Simulation summary

formula  space group  theory  result
PbSn4Se5  C2/m  PBEsol  unit cell volume 534.2 Å³; number of atoms in the cell 20
LaScC2  I-4  r2SCAN+rVV10  unit cell volume (32 atoms) 537.6 Å³
BeZr  Cmcm  r²SCAN  unit cell volume (8 atoms) 129.7 Å³
Cs2LaLuS4  P-3m1  PET-MAD-S 1.6+D3(BJ) (machine-learned potential)  volume of the unit cell 236.1 Å³; number of atoms in the cell 8
MgGeTe3  Pm  PBEsol  conventional cell volume 576.3 Å³; number of formula units Z 4; volume per atom 28.82 Å³
BiSeBr  P21/m  r2SCAN+D3(BJ)  volume of the conventional unit cell 192.5 Å³; number of atoms in the cell 6
Cs2CaF4  I4/mmm  r²SCAN  volume of the conventional unit cell (14 atoms) 299.9 Å³
H2O  Ibam  r2SCAN+rVV10  unit cell volume 182.2 Å³; number of atoms in the cell 24
Na2PdC2  P-3m1  r²SCAN  volume of the conventional unit cell (Z = 1) 89.18 Å³
RbAu3S2  P-3m1  r2SCAN+rVV10  unit cell volume 158.3 Å³; number of formula units Z 1
Mo2Pd3  I4/mmm  r²SCAN  unit cell volume (10 atoms) 149.6 Å³
Zn2GeO4  I-42d  SG4  cell volume 338.4 Å³; number of formula units Z 4